Computed values

compound, space group, case, theory, result
stannite-type CuMn2InSe4, I-42m, +1% uniaxial strain along [110], TASK, total magnetic moment per atom 0.00 Bohr magnetons per atom
BaSrNiF6, P-31c, -, r²SCAN+U, Weiss temperature θW -0.36 K